crystal; symmetry; theory; result
triclinic C16H20Cu2MgN2O22; P-1; r2SCAN+rVV10; "stiffness coefficient c11 41.0 GPa; stiffness coefficient c12 21.3 GPa; stiffness coefficient c13 16.5 GPa; stiffness coefficient c22 41.4 GPa; stiffness coefficient c23 25.4 GPa; stiffness coefficient c33 64.6 GPa"
triclinic C16H15NO; P1; r2SCAN+rVV10; "stiffness coefficient c45 -0.1 GPa; stiffness coefficient c46 -1.0 GPa; stiffness coefficient c56 -0.8 GPa"
DyPd2Ge2; I4/mmm; r2SCAN meta-GGA; "stiffness coefficient c11 174 GPa; stiffness coefficient c12 76.6 GPa; stiffness coefficient c13 113 GPa; stiffness coefficient c33 192 GPa; stiffness coefficient c44 46.7 GPa; stiffness coefficient c66 29.5 GPa"
SrAg2SnS4; I222; r2SCAN meta-GGA; "stiffness coefficient c11 100 GPa; stiffness coefficient c12 37.6 GPa; stiffness coefficient c13 32.5 GPa; stiffness coefficient c22 47.1 GPa; stiffness coefficient c23 29.1 GPa; stiffness coefficient c33 53.6 GPa"
orthorhombic BaSiO3; -; r2SCAN meta-GGA; "stiffness coefficient c11 133 GPa; stiffness coefficient c12 48.5 GPa; stiffness coefficient c13 32.9 GPa; stiffness coefficient c22 109 GPa; stiffness coefficient c23 39.2 GPa; stiffness coefficient c33 81.1 GPa"
monoclinic Sr3Ge2P4; P2_1/c; r2SCAN+rVV10; stiffness coefficient c46 10.5 GPa
cubic Ti3Zn2O8; -; r2SCAN meta-GGA; "stiffness coefficient c11 188 GPa; stiffness coefficient c12 116 GPa; stiffness coefficient c44 74.0 GPa"
CaFeF5; P21/c; r2SCAN+U; "stiffness coefficient c44 35.9 GPa; stiffness coefficient c55 24.3 GPa; stiffness coefficient c66 63.4 GPa; stiffness coefficient c15 4.3 GPa; stiffness coefficient c25 8.7 GPa; stiffness coefficient c35 -17.5 GPa"
monoclinic Sn4SI6; C2/m; r2SCAN+rVV10; "stiffness coefficient c44 8.0 GPa; stiffness coefficient c55 13.4 GPa; stiffness coefficient c66 14.5 GPa; stiffness coefficient c15 0.4 GPa; stiffness coefficient c25 1.1 GPa; stiffness coefficient c35 1.6 GPa"
Ba3Al2Se6; C2/c; r2SCAN+rVV10; "stiffness coefficient c44 13.3 GPa; stiffness coefficient c55 18.1 GPa; stiffness coefficient c66 15.8 GPa; stiffness coefficient c15 -1.1 GPa; stiffness coefficient c25 0.6 GPa; stiffness coefficient c35 -2.0 GPa"
orthorhombic Ba5B3O9CN; C222_1; r2SCAN meta-GGA; "stiffness coefficient c44 19.4 GPa; stiffness coefficient c55 22.0 GPa; stiffness coefficient c66 16.2 GPa"
triclinic C6H6AgClN4O4; P-1; r2SCAN+rVV10; "stiffness coefficient c44 13.1 GPa; stiffness coefficient c55 12.9 GPa; stiffness coefficient c66 8.3 GPa; stiffness coefficient c14 1.4 GPa; stiffness coefficient c15 2.5 GPa; stiffness coefficient c16 0.5 GPa"
Bi3GeS6; Cmc21; r2SCAN+rVV10; "stiffness coefficient c11 75.6 GPa; stiffness coefficient c12 44.8 GPa; stiffness coefficient c13 49.0 GPa; stiffness coefficient c22 74.6 GPa; stiffness coefficient c23 36.8 GPa; stiffness coefficient c33 68.9 GPa"
orthorhombic ThSrBr6; Pmma; r2SCAN+rVV10; "stiffness coefficient c44 9.1 GPa; stiffness coefficient c55 6.4 GPa; stiffness coefficient c66 23.8 GPa"
trigonal Ga2Pt2MnTi; P-3m1; r2SCAN meta-GGA; "stiffness coefficient c11 286 GPa; stiffness coefficient c12 147 GPa; stiffness coefficient c13 93.6 GPa; stiffness coefficient c33 208 GPa; stiffness coefficient c44 40.2 GPa; stiffness coefficient c14 11.6 GPa"
BiMo2S2; P21/m; r2SCAN meta-GGA; "stiffness coefficient c44 58.1 GPa; stiffness coefficient c55 31.1 GPa; stiffness coefficient c66 46.0 GPa; stiffness coefficient c15 5.3 GPa; stiffness coefficient c25 -3.9 GPa; stiffness coefficient c35 20.6 GPa"